First-principles data

Calculations on monoclinic TaS3 (tantalum trisulphide) (No. 11) with r²SCAN+rVV10, harmonic yield a ratio of the lowest phonon gap's upper edge to its lower (1 if there is no gap) by r2SCAN of 1, a zero-point energy by r2SCAN of 44.8 meV per atom and a vibrational entropy at 298 K by r2SCAN of 103.6 J/(mol K).
With PET-OMAD-S (machine-learned potential), we obtain for LaTaO4 (P2/c) a lowest optical phonon at the zone centre (negative if imaginary) of 92.07 cm⁻¹, a mean linear thermal expansion coefficient at 300 K of 8.107 10⁻⁶/K, a mean Grüneisen parameter at 300 K of 1.105, a heat capacity at constant pressure at 300 K of 120.66 J/(mol K) and an entropy at 298.15 K of 135.72 J/(mol K). Measurements on LaTaO4 (layered perovskite) find a linear thermal expansion coefficient of 5.33 10⁻⁶/K (dilatometry).
Calculations on orthorhombic NiPSiO (No. 26) (using the MnPSiO cell parameters) with PBEsol+DMFT yield an electronic heat capacity coefficient γ of 27.100 mJ/(mol K²).
With r²SCAN+rVV10, we obtain for monoclinic PSe (No. 14) an isochoric heat capacity (50 K) of 15.2 J/(mol K), an isochoric heat capacity (100 K) of 26.2 J/(mol K), an isochoric heat capacity (200 K) of 39.4 J/(mol K), an isochoric heat capacity (298 K) of 44.4 J/(mol K), an isochoric heat capacity (600 K) of 48.4 J/(mol K) and an isochoric heat capacity (1000 K) of 49.4 J/(mol K).
With r2SCAN, we obtain for orthorhombic GaCu2Sc6 (No. 71) an energy above hull of 37 meV/atom, a cohesive energy of 4.15 eV/atom, a states at Fermi level of 0.83 per eV per atom, an unenhanced Sommerfeld coefficient of 17.55 mJ/(mol K²) and a density of 4.24 g/cm³.
Calculations on half-Heusler TiIrSb (F-43m) with r2SCAN yield a mean linear thermal expansion coefficient at 300 K of 6.376 10⁻⁶/K, a mean Grüneisen parameter at 300 K of 1.654, a heat capacity at constant pressure at 300 K of 70.38 J/(mol K) and an entropy at 298.15 K of 93.27 J/(mol K).
Calculations on cubic Cd3CaF8 (No. 221) with PBEsol yield a mean linear thermal expansion coefficient at 300 K of 17.73 10⁻⁶/K, a mean Grüneisen parameter at 300 K of 1.964, a heat capacity at constant pressure at 300 K of 276.0 J/(mol K) and an entropy at 298.15 K of 318.6 J/(mol K).
With r2SCAN, we obtain for tetragonal Sn2MgLa (No. 121) a vibrational entropy (50 K) of 26.4 J/(mol K), a vibrational entropy (100 K) of 70.8 J/(mol K), a vibrational entropy (200 K) of 131.6 J/(mol K), a vibrational entropy (298 K) of 169.6 J/(mol K), a vibrational entropy (600 K) of 238.4 J/(mol K) and a vibrational entropy (1000 K) of 288.8 J/(mol K).
Calculations on orthorhombic In2Po3 (No. 44) with r²SCAN+rVV10 yield an energy above hull of 8 meV/atom, a cohesive energy of 2.78 eV/atom, a states at Fermi level of 0.015 per eV per atom, an unenhanced Sommerfeld coefficient of 0.15 mJ/(mol K²), a density of 7.40 g/cm³ and a formation energy with spin-orbit coupling of -0.196 eV/atom.
With r²SCAN+rVV10, we obtain for amorphous Sb19As15Se66 (remark: a learned potential made the glass) a vibrational entropy at 300 K of 5.29 k_B per atom and a zero-point energy of 23.4 meV/atom.
With PET-OMAD-S (machine-learned potential), we obtain for rock salt magnesium telluride (MgTe) a mean linear thermal expansion coefficient at 300 K of 14.14 10⁻⁶/K, a mean Grüneisen parameter at 300 K of 1.394, a heat capacity at constant pressure at 300 K of 48.94 J/(mol K) and an entropy at 298.15 K of 80.68 J/(mol K). Experimentally, MgTe (hexagonal, P63mc) has a standard entropy of 74.5 J/(mol K) (298 K).
With r2SCAN, we obtain for tetragonal InZn2Ir4Ti (No. 123) an energy above hull of 55 meV/atom, a cohesive energy of 5.30 eV/atom, a states at Fermi level of 0.18 per eV per atom, an unenhanced Sommerfeld coefficient of 3.44 mJ/(mol K²), a density of 15.08 g/cm³ and a formation energy with spin-orbit coupling of -0.464 eV/atom.
Calculations on cubic AlZnRh2 (No. 225) with r2SCAN yield an energy above hull of 7 meV/atom, a cohesive energy of 4.84 eV/atom, a states at Fermi level of 0.26 per eV per atom, an unenhanced Sommerfeld coefficient of 2.44 mJ/(mol K²) and a density of 9.37 g/cm³.
Calculations on rhombohedral AcHO (No. 166) with r²SCAN, harmonic, at constant volume yield a harmonic heat capacity at 298 K by r2SCAN of 52.5 J/(mol K).
Calculations on orthorhombic Cu2Rh2La3Ge2Si2 (No. 71) with r2SCAN yield an energy above hull of 15 meV/atom, a cohesive energy of 5.23 eV/atom, a states at Fermi level of 0.54 per eV per atom, an unenhanced Sommerfeld coefficient of 14.0 mJ/(mol K²) and a density of 7.26 g/cm³.
Calculations on Y2PdSe (Cmcm) with r2SCAN yield an energy above hull of 15 meV/atom, a cohesive energy of 5.18 eV/atom, a states at Fermi level of 0.60 per eV per atom, an unenhanced Sommerfeld coefficient of 5.64 mJ/(mol K²) and a density of 6.45 g/cm³.
With r2SCAN, we obtain for TaNb6W (P4/mmm) an energy above hull of 19 meV/atom, a cohesive energy of 6.82 eV/atom, a states at Fermi level of 1.20 per eV per atom, an unenhanced Sommerfeld coefficient of 22.72 mJ/(mol K²), a density of 10.81 g/cm³ and a formation energy with spin-orbit coupling of -0.005 eV/atom.
With PBEsol+DMFT, we obtain for monoclinic Ru2TiCN2 (No. 8) (using the TiMo2CN2 cell parameters) an electronic heat capacity coefficient γ of 10.644 mJ/(mol K²).
With r2SCAN, we obtain for orthorhombic PtMo (No. 51) an isochoric heat capacity (50 K) of 12.4 J/(mol K), an isochoric heat capacity (100 K) of 32.0 J/(mol K), an isochoric heat capacity (200 K) of 44.2 J/(mol K), an isochoric heat capacity (298 K) of 47.2 J/(mol K), an isochoric heat capacity (600 K) of 49.2 J/(mol K) and an isochoric heat capacity (1000 K) of 49.6 J/(mol K).
Calculations on Pt6Ni5Al (C2/m) with PBEsol+DMFT yield an electronic heat capacity coefficient γ of 76.80 mJ/(mol K²).
Calculations on Ti6AlSn (Pmm2) with PBEsol+DMFT yield an electronic heat capacity coefficient γ of 21.848 mJ/(mol K²).
Calculations on a sheet of Ni2TeSe3 (R-3m) (2 layers) with PBEsol+DMFT yield an electronic heat capacity coefficient γ of 8.040 mJ/(mol K²).
With r²SCAN+rVV10, we obtain for monoclinic TiPdTe4 (No. 10) an energy above hull of 82 meV/atom, a cohesive energy of 3.74 eV/atom, a states at Fermi level of 0.54 per eV per atom, an unenhanced Sommerfeld coefficient of 7.62 mJ/(mol K²), a density of 6.89 g/cm³ and a formation energy with spin-orbit coupling of -0.510 eV/atom.
With r2SCAN, we obtain for rhombohedral IrSr4O6 (No. 167) an isochoric heat capacity (50 K) of 47 J/(mol K), an isochoric heat capacity (100 K) of 117 J/(mol K), an isochoric heat capacity (200 K) of 198 J/(mol K), an isochoric heat capacity (298 K) of 233 J/(mol K), an isochoric heat capacity (600 K) of 263 J/(mol K) and an isochoric heat capacity (1000 K) of 270 J/(mol K).